First-principles data

r2SCAN+U gives Ag2FeF5 (Immm, orthorhombic) an electron density of states mass of 5.5 m_e, an effective density of conduction states at 300 K of 3.2e+20 per cm³, a distance to the next conduction band of its spin of 0.00 eV, a hole mass of 4.5 m_e, a hole density of states mass of 5.5 m_e and an effective density of valence states at 300 K of 3.2e+20 per cm³.
r2SCAN predicts that BaNbP2O8 (P-3m1, trigonal) has a lattice constant a of 5.251 Å and a lattice constant c of 7.422 Å.
HSE06 gives NaBr·H2O (Pmma) a computed band gap of 5.58 eV.
r2SCAN gives Sc4Co3Au (P4/mmm) a volume of 16.5 Å³ per atom.